Task: estimate the hybrid DFT (HSE06) result for sodium at an interstitial site in diamond-cubic Ge in Fd-3m.
Answer: ε(+/0) − Ev 0.77 eV and Ec − ε(+/0) 0.00 eV

Task: estimate the hybrid DFT (HSE06) result for silver at an interstitial site in 3C-SiC in F-43m (remark: further charges may be stable).
Answer: Ec − ε(+/0) 0.04 eV

Task: estimate the MS0 result for SrCu2GeSe4 in P3_221 (remark: doubtful: the cell isn't fully relaxed).
Answer: electron band mass 0.10 m₀

Task: estimate the DFT (r2SCAN) result for Ag2ZnAl in P4/mmm.
Answer: plasma frequency 7.93 eV, RMS Fermi velocity 14.7 ×10⁵ m/s, λ × ρ0 11.6 ×10⁻¹⁶ Ω m², smallest principal plasma frequency 7.92 eV, maximum plasma frequency 7.95 eV and ρλ along the most favorable axis 11.6 ×10⁻¹⁶ Ω m²

Q: What does DFT (r2SCAN) give for Ba3SiO5 in I4/mcm (300 K)?
A: The lattice thermal conductivity κL is 1.4 W m⁻¹ K⁻¹, the κL (isotopically pure) is 1.4 W m⁻¹ K⁻¹, the κL at 100 nm grain size is 1.3 W m⁻¹ K⁻¹, the phononic thermal diffusivity is 0.72 mm²/s and the CV per unit volume is 2.00 MJ/(m³ K).

Q: What does hybrid DFT (HSE06) give for Fr2ZnF4 in I4/mmm?
A: The lowest zone-center optical phonon frequency (negative if imaginary) is 45.68 1/cm.

Q: What does DFT (r2SCAN) give for Zr2ZnN in C2/m?
A: The lattice constant a is 5.675 Å, the cell parameter along the b axis is 3.277 Å, the lattice parameter c is 7.166 Å, the density is 6.763 g/cm^3, the ⟨dNN⟩ is 2.428 Å and the avg. distance from Zr to its 3 NNs is 2.270 Å.

Q: What does DFT-PBEsol give for ZnLi7 in Fm-3m?
A: The heat of formation is -0.02 eV atom⁻¹.

Q: What does DFT (r2SCAN) give for rutile MgF2?
A: The Frohlich constant for electrons is 3.28, the Eb (electron polaron) is 238 meV, the polaronic electron mass is 1.1 m₀, the Fröhlich coupling constant α for holes is 7.92 and the mean LO phonon frequency ωLO is 69 meV.

Q: What does DFT (r2SCAN) give for tetragonal WO3 in P4/nmm?
A: The basal-plane hole effective mass is 1.1 m₀.

Q: What does r2SCAN+U give for K3UF7 in I41/a?
A: The energy above the convex hull is 20 meV per atom and the density is 4.22 g/cm^3.
Measurements on K3UF7 (α, cubic, Fm-3m) find a density of 4.12 g/cm³ (X-ray diffraction).

Task: estimate the PET-OMat-S (machine-learned potential) result for Ti4Se3S in C2 (remark: without LO-TO splitting).
Answer: ω_max(Γ) 317 1/cm

Task: estimate the r2SCAN+rVV10 result for K2Nb3Br9 in C2/m.
Answer: energy above the convex hull 0.0 meV per atom, E_coh 3.88 eV atom⁻¹ and density 4.42 g/cm^3

Q: What does r2SCAN+rVV10 give for MgSiS3 in P2_1/m?
A: The elastic constant C11 is 83.0 GPa, the elastic constant C12 is 8.2 GPa, the elastic constant C13 is 8.0 GPa, the elastic constant C22 is 130 GPa, the elastic constant C23 is 7.8 GPa and the elastic constant C33 is 29.4 GPa.

Task: estimate the r2SCAN+SOC result for GdPdSb in F-43m.
Answer: magnetic moment 2.33 Bohr magnetons per atom

Q: What does DFT (r2SCAN) give for Sr2AgGa4Sn3 in P-4m2?
A: The total DOS at the Fermi energy calculated with SOC is 0.36 per eV per atom.

Task: estimate the hybrid DFT (HSE06) result for the (100) surface of CsAlTe2 in I4/mcm (13.4 Å film).
Answer: γ_surf 0.15 J/m^2

Q: What does r2SCAN+U give for farringtonite-type MgCo2(PO4)2?
A: The magnetic moment is 0.00 Bohr magnetons per atom.

Task: estimate the PET-OMAD-S (machine-learned potential) result for half-Heusler ScPdBi in F-43m.
Answer: bulk modulus K 92 GPa

Q: What does hybrid DFT (HSE06) give for nickel incorporated on the zinc sublattice in Zn4SeS3 in R3m (at (0, 0, 0), Wyckoff 3a)?
A: The ε(0/-) − Ev is 2.01 eV and the Ec − ε(0/-) is 0.71 eV.

Q: What does DFT (LDA) give for NaNCO in Cm (at the lattice parameters of AgNCO) (remark: doubtful)?
A: The harmonic average of the effective mass of holes over crystal directions is 3.643 m₀.

Task: estimate the r2SCAN+rVV10 result for Hf2O3Se in Pnma.
Answer: density 9.48 g/cm^3, energy relative to competing phases 73 meV per atom and E_coh 7.32 eV atom⁻¹

Task: estimate the PBEsol+SOC result for CrCo2Ge Heusler alloy.
Answer: magnetic moment 1.00 Bohr magnetons per atom

Q: What does r2SCAN+U shifted to the HSE06 gap give for BaNd2CoO5 in Immm?
A: The index of refraction for a-polarized light (589 nm) is 2.12, the refractive index n along [010] at λ = 589 nm is 2.09 and the index of refraction along c at a wavelength of 589 nm is 2.12.

Q: What does r2SCAN+U give for Ti2VO5 in Cmcm?
A: The elastic constant C11 is 334 GPa, the elastic constant C12 is 166 GPa, the elastic constant C13 is 125 GPa, the elastic constant C22 is 299 GPa, the elastic constant C23 is 117 GPa and the elastic constant C33 is 280 GPa.

Task: estimate the r2SCAN+U result for CaCo2O4 in Pnma.
Answer: energy above the convex hull 39 meV per atom and density 5.64 g/cm^3

Q: What does r2SCAN+rVV10 give for Ba2AuBi2 in C2/m?
A: The reflectivity at 450 nm is 43 %, the reflectivity at 550 nm is 44 %, the reflectivity at 633 nm is 44 % and the reflectivity at 650 nm is 45 %.

Task: estimate the DFT (r2SCAN) result for HfH2S in R3m.
Answer: heat of formation -1.00 eV atom⁻¹

Q: What does DFT (r2SCAN) give for Yb2Zn(SO4)2(TeO3)2 in P-1?
A: The Te 5s orbital occupancy per atom is 1.3, the barycentre of the filled part of the Te 5s band referenced to the valence band edge Ev is -7.92 eV, the Te 5p orbital occupancy per atom is 1.9, the barycentre of the filled part of the Te 5p band referenced to the valence band edge Ev is -3.84 eV, the S 3p orbital occupancy per atom is 1.2 and the barycentre of the filled part of the S 3p band referenced to the valence band edge Ev is -6.35 eV.

Q: What does DFT (r2SCAN) give for Bi2S6O21 in P-1?
A: The linear pressure coefficient of Eg is 83.4 meV/GPa, the computed hydrostatic deformation potential of the gap (dE_g/dlnV) is -2.42 eV, the computed rate of change of the minimum vertical gap with the natural logarithm of volume is -2.51 eV and the bulk modulus −V(∂P/∂V) is 29.0 GPa.

Q: What does r2SCAN + SOC give for AgInF4 in P21/c (remark: The undoped crystal's own electrons and holes change the coefficient by 10 μV/K or more up to 10¹⁸ per cm³ at 900 K, and the second set's often at heavier doping and lower temperature too. Those values hang on the gap, and on giving electrons and holes the same relaxation time. r2SCAN usually makes a gap too narrow. HSE06 gives these bands a gap of 2.61 eV; The holes are so heavy that they may hop rather than move in bands, which the calculation assumes)?
A: The thermoelectric power of the undoped crystal along its lowest-resistivity direction at 900 K is -580 μV K⁻¹, the intrinsic thermopower along the second most conductive direction at 900 K is -577 μV K⁻¹ and the zero-doping Seebeck coefficient at 900 K in the third most conductive principal direction is -674 μV K⁻¹.

Q: What does r2SCAN+rVV10 give for (NH4)2Nd2(CO3)(C2O4)3·2H2O in P-1?
A: The bulk/shear modulus ratio is 2.26, the longitudinal speed of sound is 4.63 km/s, the transverse acoustic velocity is 2.44 km/s, the average elastic wave velocity vm is 2.73 km/s, the Debye temperature is 379 K and the minimum lattice thermal conductivity is 1.1 W m⁻¹ K⁻¹.